{"formula": "CaFe2O3", "sg": "#59", "xc": "PBEsol+DMFT at 600 K, paramagnetic", "largest instantaneous local magnetic moment along one axis from DMFT [μ_B]": 3.87, "maximum persistent local magnetic moment along one axis in the paramagnetic state (DMFT) [μ_B]": 3.85, "paramagnetic bandgap E_g calculated with DMFT [eV]": 2.3}